First-principles data

In the lab, Kr (solid, Fm-3m) at ambient pressure shows an exciton binding energy of 1.5 eV (Frenkel exciton ground state) and a refractive index of 1.346 (at 546.1 nm, solid at the triple point). HSE06+BSE gives Kr [P6_3/mmc, No. 194] (at 2 GPa) an electron–hole binding energy of the lowest direct excitonic state of 1.199 eV, a lowest bright exciton energy of 7.651 eV and an index of refraction at 589 nm (excitons included) of 1.615.
Measurements on unstrained CaF2 (Fm-3m) find an exciton binding energy of 1 eV (single crystal, from exciton peak to conduction band bottom, spectra accuracy about 0.6 eV, X-ray emission/quantum yield spectra). Measurements on unstrained CaF2 (fluorspar, Fm-3m) find a refractive index of 1.434 (at 589 nm). HSE06+BSE gives fluorite CaF2 (-3% biaxial strain in the (110) plane) an electron–hole binding energy of the lowest direct excitonic state of 1.294 eV, a lowest bright exciton energy of 8.375 eV and an index of refraction at 589 nm (excitons included) of 1.576.
G0W0+BSE predicts that Ga5H9 [I4mm, No. 107] (at 0.5 GPa) has an electron–hole binding energy of the lowest direct excitonic state of 0.578 eV, a lowest bright exciton energy of 3.488 eV, an onset energy of strong light absorption (abs. coeff. 10/μm) of 3.396 eV, an optical reflectance for 589 nm light of 13.12 % and a refractive index at 589 nm of 2.136.
HSE06+BSE gives NbCl5 [P6_3/mmc, No. 194] an electron–hole binding energy of the lowest direct excitonic state of 2.601 eV and a lowest bright exciton energy of 1.781 eV.